Computed values

Calculations on CuAu₂SbSe₄ (I4̄2m, no. 121) with GGA-PBEsol (remark: without LO-TO splitting) yield a highest-frequency Γ mode without LO–TO splitting of 199 cm^-1.

With r²SCAN, we obtain for LiIrPt₂ intermetallic (Cmmm, no. 65) a mean Li Bader volume of 3.0 Å^3, a mean Ir Bader volume of 16.1 Å^3 and a mean Pt Bader volume of 18.5 Å^3.

Calculations on Ga₃InN₃Sb (Pm, no. 6) with GGA-PBEsol yield a ΔHf of 0.00 eV atom⁻¹.

Calculations on Co₄₇Ga₁₆Bi intermetallic (Fmm2, no. 42) with r²SCAN yield a total magnetic moment per atom of 1.21 μ_B/atom.

Calculations on Fm3̄m Rh(100) on Fm3̄m ScAs(100) with r2SCAN+rVV10 yield a separation work of 3.99 J/m^2, a closest atomic contact across the interface of 2.53 Å and a work function difference (film minus the substrate) of 0.826 eV.

With r²SCAN, we obtain for Sc₂NbZn intermetallic (P4/mmm, no. 123) a density of 5.281 g/cm3, a ⟨dNN⟩ of 2.935 Å, a cell parameter a of 3.126 Å, a unit-cell edge length c of 7.985 Å and an average distance from the Nb site to its 12 nearest neighbors of 3.089 Å.

Calculations on francium actinium oxide (FrAcO₂) (P6₃/mmc, no. 194) with r²SCAN yield an effective mass of electrons in the (001) plane of 0.29 m₀ and an effective electron mass in the c direction of 0.54 m₀.

With r2SCAN + SOC, we obtain for hole-type charge carriers in barium magnesium antimonide (BaMg₂Sb₂) (P3̄m1, no. 164) (remark: The undoped crystal's own electrons and holes change the coefficient by 10 μV/K or more up to 10¹⁸ per cm³ at 900 K, and the second set's often at heavier doping and lower temperature too. Those values hang on the gap, and on giving electrons and holes the same relaxation time. r2SCAN usually makes a gap too narrow. HSE06 gives these bands a gap of 1.14 eV) a peak thermoelectric power factor per relaxation time at 300 K of 5.4 ×10¹⁰ W/(m K² s), a peak thermoelectric power factor per relaxation time at 600 K of 16 ×10¹⁰ W/(m K² s) and a peak thermoelectric power factor per relaxation time at 900 K of 32 ×10¹⁰ W/(m K² s).

Calculations on Cu₄Ga intermetallic (I4/m, no. 87) with r²SCAN yield an atomic volume of 12.0 Å³/atom.

With HSE, we obtain for calcium scandium niobium oxide (Ca₂ScNbO₆) (Fm3̄m, no. 225) (on the lattice of Sr2ScNbO6) a ⟨dNN⟩ of 2.157 Å and an average distance from the Ca site to its 12 nearest neighbors of 2.859 Å.

Calculations on the point defect V_{In}[0] (site 2 of 2) in indium gallium nitride (In₃GaN₄) (P4̄m2, no. 115) (32-atom cell, from the pure elements) with GAM (remark: doubtful: it includes the strain energy of another functional's geometry) yield a ΔEf of 5.13 eV.

With r2SCAN+U, we obtain for PtCuLa₄Ba₂O₁₀ (Cmmm, no. 65) a 5p orbital population per Ba atom (occupied states) of 5.9, a normalized first moment of the occupied Ba 5p projected density of states about the VBM of -12.10 eV, a 5d orbital population per La atom (occupied states) of 1.2, a normalized first moment of the occupied La 5d projected density of states about the VBM of -3.06 eV, a 4f orbital population per La atom (occupied states) of 0.2 and a normalized first moment of the occupied La 4f projected density of states about the VBM of -2.18 eV.

With GGA-PBEsol, we obtain for a sheet of SbSeCl (remark: doubtful) a VBM depth below vacuum of 5.82 eV.

Calculations on Ta8Fe (I4/mmm) with r²SCAN yield a critical temperature for antiferromagnetic order of 127 K, a magnetic ordering temperature in the mean-field approximation of 412 K, a Curie–Weiss temperature of 402 K and a magnon bandwidth of 204 meV.

With r2SCAN+rVV10, we obtain for TlSrSbI6 (P312) a m* of holes parallel to the (001) plane of 0.89 m₀ and a c-axis hole mass mh,c of 1.8 m₀.

With r²SCAN, we obtain for scandium nickel phosphide (Sc₆NiP₂) (P6̄2m, no. 189) an electric field gradient Vzz at Ni of 5.53 ×10²¹ V/m², an asymmetry parameter of the electric field gradient at Ni of 0.00, a modulus of the nickel nuclear quadrupole coupling e²Qq/h of 21.7 MHz, a highest NQR transition frequency for Ni of 10.8 MHz, an electric field gradient Vzz at P of -0.22 ×10²¹ V/m² and an asymmetry parameter of the electric field gradient at P of 0.00.